CuCoMn4S8 in #216 | r²SCAN | ω_p 2.04 eV | v_F,rms 3.08 ×10⁵ m/s | product of resistivity and mean free path 41.1 ×10⁻¹⁶ Ω m² | current spin polarisation P 100 %
BiFe0.125Al0.875O3 in R3c, random alloy | r2SCAN+U | cell volume per atom 11.3 Å³ per atom
C16H12N2O2 in P-1 | r2SCAN+rVV10 | C RMS displacement per axis at 0 K 0.067 Å | H RMS displacement per axis at 0 K 0.138 Å | O RMS displacement per axis at 0 K 0.077 Å | N RMS displacement per axis at 0 K 0.061 Å
CsNaThTe3 in #11 | r2SCAN+rVV10 | average atomic basin volume of cesium from Bader analysis 41.9 Å3 | average atomic basin volume of sodium from Bader analysis 10.2 Å3 | average atomic basin volume of thorium from Bader analysis 24.6 Å3 | average atomic basin volume of tellurium from Bader analysis 54.2 Å3
LiTl2V3F12 in R-3m | r2SCAN+U | formation energy -2.93 eV atom⁻¹
Ba2AuBi2 in C2/m | r2SCAN+rVV10 | number of electrons in occupied 5p states per Ba atom 6.0 | occupied Ba 5p band centre relative to E_F -14.11 eV | number of electrons in occupied 5d states per Au atom 9.8 | occupied Au 5d band centre relative to E_F -4.74 eV | number of electrons in occupied 6s states per Bi atom 1.8 | occupied Bi 6s band centre relative to E_F -10.77 eV
Ti2FeRh in #225 | r²SCAN | shear modulus of elasticity 70.4 GPa | E-modulus 185 GPa | Poisson's ratio 0.32 | mass density 7.47 g/cm3 | bulk modulus B 169 GPa | universal anisotropy 0.04
Rb2CaTa2O7 in #139 | r²SCAN | electron effective mass in the ab plane 0.32 mₑ